Simulation summary

At the the bands' velocities (r2SCAN, with PBEsol's spin-orbit correction) level, GaHf2N [P63/mmc] shows an unscreened free-carrier plasma energy (r2SCAN meta-GGA, any SOC correction included) of 4.14 eV.

According to the bands' velocities (r2SCAN, with PBEsol's spin-orbit correction), Bi4SnHf3Cs [P6/mmm] (spin-orbit: if heavy) has an unscreened free-carrier plasma energy (r2SCAN meta-GGA, any SOC correction included) of 2.89 eV.